Task: estimate the HSE06+SOC result for LaAs$_{2}$P (Pm, no. 6).
Answer: undoped conductivity over relaxation time (best conducting, 300 K) 2.9 ×10¹⁸ per Ω m s, undoped conductivity over relaxation time (best conducting, 600 K) 8.1 ×10¹⁸ per Ω m s, undoped conductivity over relaxation time (best conducting, 900 K) 16 ×10¹⁸ per Ω m s, undoped conductivity over relaxation time (second, 300 K) 1.7 ×10¹⁸ per Ω m s, undoped conductivity over relaxation time (second, 600 K) 5.6 ×10¹⁸ per Ω m s and undoped conductivity over relaxation time (second, 900 K) 11 ×10¹⁸ per Ω m s

Experiment gives LiCl (Fm-3m) a cohesive energy of 3.58 eV per atom (NaCl type).
Q: What does RPA give for B1 lithium chloride (geometry: r2SCAN)?
A: The cohesive energy is 3.39 eV per atom.

Q: What does DFT-PBEsol give for Cs$_{2}$TlInO$_{4}$ (P2/m, no. 10)?
A: The mean electron effective mass is 0.29 electron masses.

Q: What does DFT (r2SCAN) give for the (111) surface plane of BaCu$_{3}$Se$_{3}$ (Pm-3n, no. 223)?
A: The work function is 4.43 eV.